formula  space group  theory  remark  result
BaSrMgAsP  Cmc21  r2SCAN+SOC  -  intrinsic a-axis thermopower at 600 K -776 μV/K; intrinsic a-axis thermopower at 900 K -540 μV/K; thermopower S (undoped, b direction, 900 K) -190 μV/K; intrinsic Seebeck coefficient along the c axis at 600 K 189 μV/K; intrinsic Seebeck coefficient along the c axis at 900 K 64 μV/K
Sr2GaGeN  P21/m  r2SCAN+SOC  The undoped crystal's own electrons and holes change the coefficient by 10 μV/K or more up to 10¹⁸ per cm³ at 300 K, up to 10¹⁹ at 600 K and up to 10²⁰ at 900 K, and the second set's often at heavier doping and lower temperature too. Those values hang on the gap, and on giving electrons and holes the same relaxation time. r2SCAN usually makes a gap too narrow. HSE06 gives these bands a gap of 0.50 eV  intrinsic S at room temperature 200 μV/K; intrinsic S at 600 K 127 μV/K; intrinsic S at 900 K 105 μV/K